Crystal & Space group & Theory & Result \\
\hline
ZnInAl & P4/nmm, No. 129 & PBEsol & unit cell volume 112.8 Å³; number of formula units Z 2 \\
body-centered cubic W & - & r²SCAN & cell volume V 31.95 Å³; number of atoms in the cell 2; volume per atom 15.97 Å³ \\